Q: What does GGA-PBEsol give for B1 Bi1 O1 V1 (space group P4/nmm)?
A: The volume of the conventional unit cell (Z = 2) is 118.5 Å³.

Task: estimate the HSE result for Ag2 Ba1 Si1 Zn1 (space group Imm2).
Answer: unit cell volume 230.6 Å³, number of atoms in the cell 10 and volume per atom 23.06 Å³

Task: estimate the GGA-PBEsol result for Cs2 O8 Pb1 S2 (space group R3̄m).
Answer: unit cell volume (hexagonal axes) 644.9 Å³ and number of formula units Z 3

Q: What does GGA-PBEsol give for Ag2 Sb1 (space group P4/nmm)?
A: The cell volume V is 121.3 Å³, the number of atoms in the cell is 6 and the volume per atom is 20.21 Å³.

Q: What does r2SCAN+D3(BJ) give for Nb2 S5 Se1 W1 (space group Cm)?
A: The cell volume (18 atoms) is 355.3 Å³ and the volume per atom is 19.74 Å³.

Q: What does HISS give for As1 La1 O4 (space group I4₁/amd)?
A: The volume of the conventional unit cell is 355.1 Å³ and the number of atoms in the cell is 24.

Task: estimate the GGA-PBE result for Ca1 Ge2 Ru2 (space group I4/mmm).
Answer: cell volume V 184.1 Å³ and number of atoms in the cell 10

Q: What does PET-MAD-S 1.6+D3(BJ) (machine-learned potential) give for Fr2KLaI6 (space group Fm-3m)?
A: The unit cell volume (Z = 4) is 2154 Å³ and the volume per atom is 53.85 Å³.